1. monoclinic monocalcium aluminate (space group P2_1/m, no. 11): DFT-LDA cell volume V 140.2 Å³, number of formula units Z 2
2. rhombohedral Fe3ZnC (space group R-3m, no. 166): DFT (r2SCAN) cell volume V (hexagonal axes, 15 atoms) 169.9 Å³